Calculated properties

r2SCAN meta-GGA predicts that CsFH₂Na₂ in Immm, orthorhombic has an ε_∞ (isotropic average) of 2.610 and a direction-averaged n(0) of 1.616.

r2SCAN meta-GGA predicts that Pd2PtB in Pmmn has a calculated band gap of 0.00 eV.

r2SCAN+rVV10 predicts that kesterite Ag₂SnTe₄Zn has a linear pressure coefficient of E_g of 42.2 meV/GPa, a calculated volumetric deformation potential of the energy gap of -1.97 eV, a calculated change in the smallest direct energy gap per unit volumetric strain of -1.97 eV and a bulk modulus of 46.7 GPa.

r2SCAN meta-GGA gives Al11Se16 in P-4m2 a lowest Drude plasma frequency in any crystal direction of 2.07 eV, a maximum directional plasma frequency ω_p,max of 2.32 eV, a plasma frequency ω_p along a of 2.32 eV, a plasma frequency ω_p along b of 2.32 eV, a plasma frequency for light polarized along c of 2.07 eV and an rms electron velocity at the Fermi level of 6.06 10⁵ m/s.

r2SCAN+rVV10 gives cesium actinium scandium telluride (Cs₃AcSc₂Te₆) in C2/m, monoclinic an electron occupation of the 5p subshell per cesium atom of 6.0, a Cs 5p-band center vs. VBM (occupied states) of -8.80 eV, an electron occupation of the 3d subshell per scandium atom of 1.6, a Sc 3d-band center vs. VBM (occupied states) of -1.66 eV, an electron occupation of the 6d subshell per actinium atom of 1.9 and an electron occupation of the 5f subshell per actinium atom of 0.5.

SCAN predicts that cesium potassium hydride (CsKH₂) in R3m, rhombohedral has an atomic volume of 26.5 Å3/atom.

HSE06 hybrid DFT gives a Br substitutional on S (BrS) (site 1 of 2) in Pb₅S₂SeTe₂ in C2, monoclinic (1 in 6) (remark: doubtful: it includes the strain energy of another functional's geometry) a substitutional energy of 0.02 eV.

r2SCAN meta-GGA predicts that yttrium rhodium copper germanide (Y₂RhCu₃Ge₄) in P-4m2, tetragonal has an absorption cross section per unit volume of a small sphere in water from 400 to 700 nm of 17 μm²/μm³ and an absorption cross section per unit volume of a small sphere in water from 700 to 1350 nm of 6.2 μm²/μm³.

r2SCAN+rVV10 with HSE06 band edges predicts that R-3m KTbS2(0001) on Fm-3m CaF2(111) (remark: 4f levels left out) has a barrier height for holes going from the film to the substrate of 7.34 eV and a barrier height for electrons going from the substrate to the film of 0.99 eV.

r2SCAN meta-GGA predicts that Zr2CS MAX phase in P63/mmc has an imaginary dielectric function ε_2 (interband only) at 3 eV of 8.7 and an imaginary dielectric function ε_2 (interband only) at 5 eV of 8.6.

r2SCAN meta-GGA predicts that CCo₂SiY in Cmcm, orthorhombic (remark: metallic, and in good metals electrons carry most of the heat) has a Pugh's ratio B/G of 1.76, a longitudinal sound velocity v_L of 7.04 km/s, a transverse speed of sound of 4.01 km/s, an average elastic wave velocity v_m of 4.45 km/s, a Debye temperature of 566 K and an amorphous limit of the lattice thermal conductivity of 1.5 W/(m K).

DFT (PBEsol) predicts that the Sc-Cd compound ScCd₂ in P6/mmm, hexagonal has a wavenumber of the lowest-lying optical phonon at the Brillouin zone centre (negative if imaginary) of 61.50 cm-1.

r2SCAN+SOC gives the (110) facet of Y-Ru-Ga compound Y₅Ru₄Ga in P4/mmm, tetragonal (9.6 Å film) a workfunction of 3.57 eV.

r2SCAN meta-GGA gives yttrium aluminum silicide (Y₄Al₃Si) in Imm2, orthorhombic a nearest-neighbour bond length d(Al–Si) of 2.53 Å, a smallest aluminum–aluminum separation d_min of 2.68 Å, a nearest-neighbour bond length d(Y–Si) of 3.03 Å and a nearest-neighbour bond length d(Y–Al) of 3.05 Å.

r2SCAN meta-GGA gives barium copper arsenide (BaCu₂As₂) in I4/mmm, tetragonal a Re(ε) at 633 nm of 1.7 and an imaginary part of the dielectric function at 633 nm of 3.3.

r2SCAN meta-GGA predicts that the Ru-Rh compound RuRh in P-3m1, trigonal has an atomic volume of 13.6 Å3/atom.

HSE06 hybrid DFT gives a N substitutional on O (NO) in a-Al₂₅Hf₁₂.₅O₆₂.₅ (remark: this method failed its lab check; a learned potential made the glass) a SD of the (+1/0) level above E_V over sites of 0.40 eV, a SD of the (0/-1) level above E_V over sites of 0.29 eV and a SD of the (+1/-1) level above E_V over sites of 0.17 eV.

r2SCAN meta-GGA gives the Ti-Pt-Cu-Ga compound TiPtCuGa in F-43m, cubic an imaginary dielectric function ε_2 (interband only) at 3 eV of 21 and an imaginary dielectric function ε_2 (interband only) at 5 eV of 12.

r2SCAN meta-GGA predicts that lanthanum nickel silicide (La₂NiSi₃) in Fmmm, orthorhombic has a nearest-neighbour bond length d(Ni–Si) of 2.28 Å and a nearest-neighbour bond length d(La–Si) of 3.20 Å.

DFT (HSE06) predicts that magnesium zinc vanadium oxide (MgZn₄VO₆) in C2/m, monoclinic (start: HSE06) has a bandgap of the HSE06 calculation used as input to G0W0 of 1.04 eV.

r2SCAN+rVV10 predicts that lithium palladium bromide (Li₂PdBr₅) in Cmcm, orthorhombic has an optical reflectivity R at 450 nm of 25 %, an optical reflectivity R at 550 nm of 25 %, an optical reflectivity R at 633 nm of 37 % and an optical reflectivity R at 650 nm of 38 %.

r2SCAN meta-GGA predicts that gadolinium tantalum oxide (GdTa₃O₉) in Pnma, orthorhombic has an electron DOS effective mass of 3.3 m₀, an effective density of states at the conduction band edge at 300 K of 1.5e+20 cm⁻³, an energy separation to the next conduction band of the same spin of 0.00 eV, an effective mass of a hole (m*_h) of 2.4 m₀, an effective hole mass for density of states calculations of 2.1 m₀ and an effective density of states for holes at T = 300 K of 7.8e+19 cm⁻³.

r2SCAN+rVV10 with HSE06 band edges predicts that the Ba₂ZnBi₂(110)/CuInSe₂(101) interface has a barrier height for holes going from the film to the substrate of 0.743 eV and a barrier height for electrons going from the substrate to the film of 0.0333 eV.

r2SCAN meta-GGA predicts that the Cs-Na-La-Bi compound CsNa₂LaBi₂ in Pbcm, orthorhombic has a net spin moment of 0.00 μB per atom.